1. MgIn6Sn5 [Cmmm]: r2SCAN number of electrons in occupied 5p states per Sn atom 2.3, centroid of the occupied Sn 5p PDOS (EF = 0) -3.13 eV
2. LaY2SnC [P4/mmm]: r2SCAN number of electrons in occupied 5p states per Sn atom 3.1, centroid of the occupied Sn 5p PDOS (EF = 0) -2.20 eV, number of electrons in occupied 2p states per C atom 3.3, centroid of the occupied C 2p PDOS (EF = 0) -2.31 eV
3. Cs2Np2O7 [C2/m]: r²SCAN+U number of electrons in occupied 2p states per O atom 4.5, occupied O 2p band center relative to the valence band maximum -2.35 eV
4. Ti4GaAlO2 [P-6m2]: r2SCAN number of electrons in occupied 3d states per Ti atom 2.8, centroid of the occupied Ti 3d PDOS (EF = 0) -1.88 eV, number of electrons in occupied 4s states per Ga atom 1.1, centroid of the occupied Ga 4s PDOS (EF = 0) -6.32 eV, number of electrons in occupied 4p states per Ga atom 2.3, centroid of the occupied Ga 4p PDOS (EF = 0) -3.17 eV
5. BaSr2Ag3 [P4/mmm]: r2SCAN number of electrons in occupied 5p states per Ba atom 6.0, centroid of the occupied Ba 5p PDOS (EF = 0) -14.37 eV, number of electrons in occupied 4d states per Ag atom 9.9, centroid of the occupied Ag 4d PDOS (EF = 0) -4.91 eV
6. Sr2InGa7 [P-4m2]: r2SCAN number of electrons in occupied 5s states per In atom 1.0, centroid of the occupied In 5s PDOS (EF = 0) -6.03 eV, number of electrons in occupied 5p states per In atom 2.1, centroid of the occupied In 5p PDOS (EF = 0) -3.82 eV, number of electrons in occupied 4s states per Ga atom 1.1, centroid of the occupied Ga 4s PDOS (EF = 0) -6.65 eV
7. Sr2Ni3P3 [Immm]: r2SCAN number of electrons in occupied 3d states per Ni atom 9.0, centroid of the occupied Ni 3d PDOS (EF = 0) -1.89 eV, number of electrons in occupied 3p states per P atom 4.1, centroid of the occupied P 3p PDOS (EF = 0) -3.80 eV
8. PaPuGa6 [P-6m2]: r2SCAN number of electrons in occupied 5f states per Pu atom 5.4, centroid of the occupied Pu 5f PDOS (EF = 0) -0.86 eV, number of electrons in occupied 4s states per Ga atom 1.0, centroid of the occupied Ga 4s PDOS (EF = 0) -6.05 eV, number of electrons in occupied 4p states per Ga atom 1.8, centroid of the occupied Ga 4p PDOS (EF = 0) -3.22 eV
9. Na2HgPtI6 [P1]: r²SCAN+rVV10 number of electrons in occupied 5d states per Hg atom 9.9, occupied Hg 5d band center relative to the valence band maximum -6.62 eV, number of electrons in occupied 5d states per Pt atom 8.9, occupied Pt 5d band center relative to the valence band maximum -1.86 eV, number of electrons in occupied 5p states per I atom 5.4, occupied I 5p band center relative to the valence band maximum -1.94 eV
10. TlAlO2 [R32]: r2SCAN number of electrons in occupied 6s states per Tl atom 1.7, occupied Tl 6s band center relative to the valence band maximum -3.44 eV, number of electrons in occupied 6p states per Tl atom 0.7, occupied Tl 6p band center relative to the valence band maximum -3.25 eV, number of electrons in occupied 3p states per Al atom 0.7, occupied Al 3p band center relative to the valence band maximum -4.20 eV
11. Rb2CdU2Se6 [C2/m]: r²SCAN+rVV10 number of electrons in occupied 4p states per Rb atom 6.0, centroid of the occupied Rb 4p PDOS (EF = 0) -11.71 eV, number of electrons in occupied 4d states per Cd atom 10, centroid of the occupied Cd 4d PDOS (EF = 0) -9.03 eV, number of electrons in occupied 6d states per U atom 2.4, number of electrons in occupied 5f states per U atom 2.9
12. Sr2Rh2Cu [Immm]: r2SCAN number of electrons in occupied 4d states per Rh atom 8.7, centroid of the occupied Rh 4d PDOS (EF = 0) -2.08 eV, number of electrons in occupied 3d states per Cu atom 9.8, centroid of the occupied Cu 3d PDOS (EF = 0) -2.70 eV
13. Sr2Ag4GaAl3 [P-4m2]: r2SCAN number of electrons in occupied 3p states per Al atom 2.6, centroid of the occupied Al 3p PDOS (EF = 0) -2.29 eV
14. VAsTe4 [C2/m]: r²SCAN+rVV10 number of electrons in occupied 3d states per V atom 3.9, centroid of the occupied V 3d PDOS (EF = 0) -1.52 eV, number of electrons in occupied 4s states per As atom 1.8, centroid of the occupied As 4s PDOS (EF = 0) -10.97 eV, number of electrons in occupied 4p states per As atom 3.1, centroid of the occupied As 4p PDOS (EF = 0) -4.45 eV
15. Na2Sc2Bi2O [I4/mmm]: r2SCAN number of electrons in occupied 2p states per O atom 5.0, centroid of the occupied O 2p PDOS (EF = 0) -5.02 eV
16. Zr2V2SnSi [P4mm]: r2SCAN number of electrons in occupied 5p states per Sn atom 3.1, centroid of the occupied Sn 5p PDOS (EF = 0) -2.84 eV, number of electrons in occupied 3p states per Si atom 3.1, centroid of the occupied Si 3p PDOS (EF = 0) -2.94 eV